TiIrSi in P-62m, No. 189 by r2SCAN => average partial charge on titanium by Bader partitioning 1.50 e, average partial charge on iridium by Bader partitioning -1.81 e, average partial charge on silicon by Bader partitioning 0.31 e
GdTeCl in P4/nmm, No. 129 by r²SCAN+rVV10 => average partial charge on gadolinium by Bader partitioning 1.87 e, average partial charge on tellurium by Bader partitioning -1.10 e, average partial charge on chlorine by Bader partitioning -0.77 e
Fe2Pd4Pt3 in C2/m, No. 12 by r2SCAN => average partial charge on iron by Bader partitioning 0.92 e, average partial charge on palladium by Bader partitioning -0.13 e, average partial charge on platinum by Bader partitioning -0.44 e
AgAl5 in P-3m1, No. 164 by r2SCAN => average partial charge on silver by Bader partitioning -0.61 e, average partial charge on aluminum by Bader partitioning 0.12 e
La4FeO8 in Cmmm by r²SCAN+U => average partial charge on lanthanum by Bader partitioning 2.12 e, average partial charge on iron by Bader partitioning 1.83 e, average partial charge on oxygen by Bader partitioning -1.29 e
Rb3Na2UF9 in P-3m1, No. 164 by r²SCAN+U => average partial charge on rubidium by Bader partitioning 0.90 e, average partial charge on sodium by Bader partitioning 0.90 e, average partial charge on uranium by Bader partitioning 2.80 e, average partial charge on fluorine by Bader partitioning -0.81 e
YCuGa in P-6m2 by r2SCAN => average partial charge on yttrium by Bader partitioning 1.68 e, average partial charge on copper by Bader partitioning -0.82 e, average partial charge on gallium by Bader partitioning -0.87 e
Ba3UZrS6 in R-3c, No. 167 by r²SCAN+rVV10 => average partial charge on barium by Bader partitioning 1.47 e, average partial charge on uranium by Bader partitioning 1.78 e, average partial charge on zirconium by Bader partitioning 1.92 e, average partial charge on sulfur by Bader partitioning -1.35 e
Sc2SiC in C2/c, No. 15 by r2SCAN => average partial charge on scandium by Bader partitioning 1.65 e, average partial charge on silicon by Bader partitioning -1.12 e, average partial charge on carbon by Bader partitioning -2.19 e
Ca2Pt4InAl3 in P-4m2, No. 115 by r2SCAN => average partial charge on calcium by Bader partitioning 1.47 e, average partial charge on platinum by Bader partitioning -2.24 e, average partial charge on indium by Bader partitioning 0.49 e, average partial charge on aluminum by Bader partitioning 1.85 e
Sb2Te in Cmcm by r²SCAN+rVV10 => average partial charge on antimony by Bader partitioning 0.14 e, average partial charge on tellurium by Bader partitioning -0.29 e
Ru(HF2)F4 in P-1, No. 2 by r²SCAN+rVV10 => average partial charge on ruthenium by Bader partitioning 2.52 e, average partial charge on hydrogen by Bader partitioning 0.75 e, average partial charge on fluorine by Bader partitioning -0.55 e